With hybrid DFT (HSE06), we obtain for dimanganese trioxide (Mn2O3) (space group R-3, rhombohedral) a calculated direct band gap of 2.34 eV. When Mn2O3 (ζ, perovskite, P-1) is measured, the band gap is 0.45 eV (direct).